NiAs-type FeN (P6_3/mmc, hexagonal) / DFT-r2SCAN / worst-axis resistivity scaling figure of merit ρ0 × λ 25.0 ×10⁻¹⁶ Ω m²
Pd6 Si6 Sr1 (Ibam, orthorhombic) / DFT-r2SCAN / worst-axis resistivity scaling figure of merit ρ0 × λ 31.6 ×10⁻¹⁶ Ω m²
Y2Rh5Ga2Bi (P4/mbm) / DFT-r2SCAN / worst-axis resistivity scaling figure of merit ρ0 × λ 159 ×10⁻¹⁶ Ω m²
Fe14 Ir1 Ru1 (Cmmm, orthorhombic) / DFT-r2SCAN / worst-axis resistivity scaling figure of merit ρ0 × λ 12.3 ×10⁻¹⁶ Ω m² / charge-current spin polarization Pj 30 %
Al4 Dy1 Ni1 (Cmcm, orthorhombic) / DFT-r2SCAN / worst-axis resistivity scaling figure of merit ρ0 × λ 32.7 ×10⁻¹⁶ Ω m²
Nb5 Ta2 W1 (I4/mmm, tetragonal) / DFT-r2SCAN / worst-axis resistivity scaling figure of merit ρ0 × λ 7.07 ×10⁻¹⁶ Ω m²
Al1 Ga1 Nb1 (Cmcm, orthorhombic) / DFT-r2SCAN / worst-axis resistivity scaling figure of merit ρ0 × λ 30.3 ×10⁻¹⁶ Ω m²
Al1 Rh3 Ti2 (P-3m1, trigonal) / DFT-r2SCAN / worst-axis resistivity scaling figure of merit ρ0 × λ 19.3 ×10⁻¹⁶ Ω m²
Au3 Bi1 Ca2 Ga4 (P-4m2, tetragonal) / DFT-r2SCAN / worst-axis resistivity scaling figure of merit ρ0 × λ 34.7 ×10⁻¹⁶ Ω m²
Ca3 Ga4 Ni2 (C2/m, monoclinic) / DFT-r2SCAN / worst-axis resistivity scaling figure of merit ρ0 × λ 39.0 ×10⁻¹⁶ Ω m²
Er1 Pd1 Sn1 (Pnma, orthorhombic) / DFT-r2SCAN / worst-axis resistivity scaling figure of merit ρ0 × λ 26.8 ×10⁻¹⁶ Ω m²
Mg4Ag (R-3m) / DFT-r2SCAN / worst-axis resistivity scaling figure of merit ρ0 × λ 10.7 ×10⁻¹⁶ Ω m²